First-principles data

- U₂BaTe₅ [I4/mcm]: r²SCAN+rVV10 convex hull distance ΔE_hull 19 meV per atom, crystal binding energy relative to isolated atoms 4.63 eV per atom, mass per unit volume 7.97 g/cm3, SOC-corrected formation energy -1.290 eV per atom
- PaGa₂SrI₈ [P2/m]: r²SCAN+rVV10 convex hull distance ΔE_hull 74 meV per atom, crystal binding energy relative to isolated atoms 3.22 eV per atom, mass per unit volume 4.73 g/cm3, SOC-corrected formation energy -0.999 eV per atom
- calcium gallate (CaGa₂O₄) [Ama2]: DFT-r2SCAN convex hull distance ΔE_hull 53 meV per atom, crystal binding energy relative to isolated atoms 5.14 eV per atom, mass per unit volume 4.23 g/cm3
- YFeF5 [C2/c]: r²SCAN+U convex hull distance ΔE_hull 62 meV per atom, mass per unit volume 3.78 g/cm3
- FeTl₂CsF₆ [P2₁/c]: r²SCAN+U convex hull distance ΔE_hull 24 meV per atom, mass per unit volume 5.98 g/cm3, SOC-corrected formation energy -2.425 eV per atom
- Na₂GeIr₂S₆ [C2/m]: DFT-r2SCAN convex hull distance ΔE_hull 0.0 meV per atom, crystal binding energy relative to isolated atoms 4.26 eV per atom, mass per unit volume 5.37 g/cm3, SOC-corrected formation energy -0.805 eV per atom
- ThPo₂ [P-3m1]: r²SCAN+rVV10 convex hull distance ΔE_hull 53 meV per atom, crystal binding energy relative to isolated atoms 4.77 eV per atom, mass per unit volume 8.55 g/cm3, SOC-corrected formation energy -0.926 eV per atom
- InPbAg₂F₈ [P-1]: DFT-r2SCAN convex hull distance ΔE_hull 44 meV per atom, crystal binding energy relative to isolated atoms 3.58 eV per atom, mass per unit volume 6.55 g/cm3, SOC-corrected formation energy -2.045 eV per atom
- C₁₀H₁₁ClN₂O₂S [P-1]: r²SCAN+rVV10 convex hull distance ΔE_hull 226 meV per atom, crystal binding energy relative to isolated atoms 4.77 eV per atom, mass per unit volume 1.55 g/cm3
- Rb₂CsBr₃ [Immm]: r²SCAN+rVV10 convex hull distance ΔE_hull 22 meV per atom, crystal binding energy relative to isolated atoms 3.14 eV per atom, mass per unit volume 3.54 g/cm3
- LiNbO3 [Pbcm]: DFT-r2SCAN convex hull distance ΔE_hull 29 meV per atom, crystal binding energy relative to isolated atoms 6.07 eV per atom, mass per unit volume 4.62 g/cm3; vs measured: LiNbO3 (trigonal, R3c): density 4.64 g/cm³ (X-ray density)
- Al4As2O9 [Pbam]: DFT-r2SCAN convex hull distance ΔE_hull 0.0 meV per atom, crystal binding energy relative to isolated atoms 5.68 eV per atom, mass per unit volume 3.95 g/cm3
- RuPSe [P21/c]: DFT-r2SCAN convex hull distance ΔE_hull 157 meV per atom, crystal binding energy relative to isolated atoms 4.61 eV per atom, mass per unit volume 7.12 g/cm3; vs measured: density 7.14 g/cm³ (arsenopyrite type, 298 K, X-ray density)
- ordered Ba₀.₅Sr₃.₅MnTi₃O₁₂ [Amm2]: r²SCAN+U convex hull distance ΔE_hull 15 meV per atom, mass per unit volume 5.38 g/cm3
- AuRb₃S₂ [R-3c]: r²SCAN+rVV10 convex hull distance ΔE_hull 0.0 meV per atom, crystal binding energy relative to isolated atoms 3.17 eV per atom, mass per unit volume 4.13 g/cm3, SOC-corrected formation energy -1.091 eV per atom
- NaBH4 [P42/nmc]: DFT-r2SCAN convex hull distance ΔE_hull 0.0 meV per atom, crystal binding energy relative to isolated atoms 3.15 eV per atom, mass per unit volume 1.17 g/cm3; vs measured: NaBH4 (face-centred cubic, Fm-3m): density 1.074 g/cm³
- SnNa₂TeO₆ [P2₁/c]: DFT-r2SCAN convex hull distance ΔE_hull 43 meV per atom, crystal binding energy relative to isolated atoms 4.11 eV per atom, mass per unit volume 5.65 g/cm3, SOC-corrected formation energy -1.629 eV per atom
- C44H30N4 [P-1]: r²SCAN+rVV10 convex hull distance ΔE_hull 196 meV per atom, crystal binding energy relative to isolated atoms 5.45 eV per atom, mass per unit volume 1.36 g/cm3
- UCs₃Se₄ [P2/c]: r²SCAN+rVV10 convex hull distance ΔE_hull 0.0 meV per atom, crystal binding energy relative to isolated atoms 3.88 eV per atom, mass per unit volume 5.15 g/cm3, SOC-corrected formation energy -1.503 eV per atom
- ordered PuI₀.₅Br₁.₅ [C2/m]: r²SCAN+rVV10 convex hull distance ΔE_hull 39 meV per atom, crystal binding energy relative to isolated atoms 3.89 eV per atom, mass per unit volume 7.16 g/cm3
- C₁₆H₁₂F₂N₂O₂ [P-1]: r²SCAN+rVV10 convex hull distance ΔE_hull 307 meV per atom, crystal binding energy relative to isolated atoms 5.18 eV per atom, mass per unit volume 1.51 g/cm3
- CsHg2TiI8 [P-1]: r²SCAN+U+rVV10 convex hull distance ΔE_hull 43 meV per atom, mass per unit volume 5.21 g/cm3, SOC-corrected formation energy -0.741 eV per atom
- vacancy-ordered double perovskite cesium platinum iodide: r²SCAN+rVV10 convex hull distance ΔE_hull 0.0 meV per atom, crystal binding energy relative to isolated atoms 2.79 eV per atom, mass per unit volume 5.58 g/cm3, SOC-corrected formation energy -0.956 eV per atom
- AuCdRbS₂ [Pcca]: r²SCAN+rVV10 convex hull distance ΔE_hull 3 meV per atom, crystal binding energy relative to isolated atoms 3.26 eV per atom, mass per unit volume 5.73 g/cm3, SOC-corrected formation energy -0.825 eV per atom